First-principles data

At the r2SCAN+rVV10 level, cesium mercury bromide (CsHg5Br11) in C2/m, monoclinic shows a nearest neighbours (Hg–Br) of 2.46 Å and a nearest neighbours (Cs–Br) of 3.46 Å. According to r2SCAN, CaAgAsO4 in Cmcm, orthorhombic has a mean Bader basin volume (Ag) of 19.0 Å³, a mean Bader basin volume (Ca) of 11.9 Å³, a mean Bader basin volume (As) of 7.5 Å³ and a mean Bader basin volume (O) of 14.7 Å³.